DFT results

Eu₂Cu₃AuGe₄ (space group C222) by r2SCAN (remark: another spin order may be lower) => total magnetic moment 13.58 μB per formula unit
CaBe₂P₂ (space group P-3m1) by r2SCAN+rVV10 => magnetic moment 0.00 μB/formula unit
Ti2V2O9 (space group C2/m) by r2SCAN => magnetic moment 0.00 μB/formula unit
Co₂Pd₃Pt₃ (space group Fmmm) by optB86b-vdW+SOC (remark: another spin order may be lower) => total magnetic moment 5.76 μB/formula unit
VMnPt₄Al₂ (space group P4mm) by HSE06 => net moment per formula unit 0.00 μB
Y₃MnAl₃SiGe (space group P-6) by PBEsol+SOC (remark: another spin order may be lower) => net magnetic moment 1.71 μB/formula unit
MoSnO4 (space group Cmmm) by LDA => total spin moment 0.00 μB/formula unit
NiZn₂Ga₂ (space group Pn-3m) by r2SCAN => total magnetic moment 0.00 μB per formula unit
BaCo₂S₄ (space group I4/m) by r2SCAN => net magnetic moment 2.00 μB per formula unit
ScInO₃ (space group C2/m) by r2SCAN => net magnetic moment 0.00 μB/formula unit
KAuMnS₂ (space group I-4m2) by PBEsol (remark: not the ground state) => magnetic moment 5.00 μB/formula unit
LaCo₄Ni₅Zn₄ (space group I4/mcm) by r2SCAN (remark: the magnetic order is undecided) => magnetic moment 7.40 μB per formula unit
Sr₄O₂(SO₄)S (space group P1) by r2SCAN => total magnetic moment 0.00 μB/formula unit
Ti₂Fe₂Ni₂GaAl (space group P-4m2) by r2SCAN => total magnetic moment per formula unit 0.00 Bohr magnetons
NiMn₂Te₄ (space group Fd-3m) by LDA => net magnetic moment 5.60 μB/formula unit
InFe₃O₆ (space group C2/m) by r2SCAN => total magnetic moment 0.00 μB/formula unit